Simulation summary

r2SCAN meta-GGA gives Cd3PI3 (Cmc21) a total spin moment of 0.00 μB per formula unit.